Formula; Space group; Case; Method; Remark; Result
CaCd2O3; Cmmm; -; DFT-r2SCAN; -; "ρ 5.795 g/cm³; average nearest-neighbor distance 2.182 Å; lattice constant a 4.509 Å; length of lattice vector b 12.25 Å; c-axis length 3.246 Å; ⟨d⟩ from the Cd site to its 4 NNs 2.200 Å"
MgCu2SiS4; Pmn21; -; HSE06 with spin-orbit coupling; -; "HSE06 direct–fundamental gap difference including SOC 0.00 eV; decrease in the HSE06 bandgap on including SOC 0.00 eV"
NbNiSb; Pnma; -; DFT-r2SCAN; -; "unscreened plasma energy of the conduction electrons 1.81 eV; lowest of the three principal unscreened plasma energies 1.69 eV; lowest plasmon energy ħω_pl 19.38 eV; αs (opaque sample) 45 %; VLT (10 nm film) 23 %; width of the hyperbolic region 0.00 eV"
V2ZnO4; P1; -; r²SCAN+U; -; bulk modulus 188 GPa
a-AlN; -; titanium at an interstitial site (Ti_i), average over sites, Fermi level at the valence band maximum, chemical potential of Ti set to ω-phase titanium; DFT-r2SCAN; "the same calculation in HSE06 failed its lab check in oxides; a learned potential made the glass"; "formation energy of the +3 charge state -1.96 eV; formation energy of the +2 charge state -1.10 eV; formation energy of the +1 charge state 0.59 eV; formation energy of the 0 charge state 2.69 eV"
GaInAg2O4; R-3m; -; DFT-r2SCAN; -; bulk modulus 139 GPa
GeAsSe; Pnna; ε_biax = +1.5% in the (001) plane; r²SCAN+D3(BJ); -; lowest optical-branch frequency at the BZ center (negative for an imaginary mode) 26.14 cm^-1
Bi3Au8La; R3m; -; DFT-r2SCAN; -; "main component Vzz of the EFG tensor at La -1.96 ×10²¹ V/m²; quadrupole asymmetry parameter for lanthanum 0.00; magnitude of the La quadrupole coupling constant 9.76 MHz; frequency of the uppermost La NQR line 2.09 MHz"
MgGeAs2; I-42d; -; DFT-r2SCAN; -; "ρ 4.14 g/cm³; formation energy with respect to competing phases 8 meV atom⁻¹"
PKU-5 (Al4B6O15); -; -; r²SCAN, quasi-harmonic to first order; -; "direction-averaged linear expansion coefficient αL(300 K) computed with the r2SCAN functional 4.0 10⁻⁶/K; r²SCAN mean coefficient of linear thermal expansion (CLTE) between 300 and 1000 K 5.8 10⁻⁶/K; r2SCAN Grüneisen parameter γ at room temperature 0.54; isochoric temperature derivative of pressure at room temperature from r2SCAN 1.22 MPa/K"
CdRb2F2I2; I4/mmm; ε_biax = -0.5% in the (001) plane; DFT-HSE06; -; theoretical band gap Eg 3.7 eV
Na3BiSiO4(CO3); P21/m; -; r²SCAN shifted to the HSE06 gap; -; "long-wavelength index of refraction 1.75; optical permittivity ε_opt 3.07; refractive index at 589 nm 1.79; optical anisotropy Δn in the long-wavelength limit 0.047; double refraction for 589 nm light 0.044; constringence 30"